DFT results

## BaBiFSe<sub>2</sub> (P4/nmm), electron transport
HSE06 + spin-orbit coupling results
Seebeck coefficient at 300 K (doping 1e+18 per cm³): -460 μV/K
Seebeck coefficient at 300 K (doping 1e+19 per cm³): -262 μV/K
Seebeck coefficient at 300 K (doping 1e+20 per cm³): -83 μV/K